{"formula": "SiSeS", "sg": "P4/mbm", "xc": "HISS+SOC", "cell volume V [Å³]": 232.2, "number of formula units Z": 4}
{"formula": "WMoS3O", "sg": "Imm2", "xc": "CHGNet 0.3.0 (machine-learned potential)", "remark": "doubtful", "cell volume V (Z = 4) [Å³]": 420.0}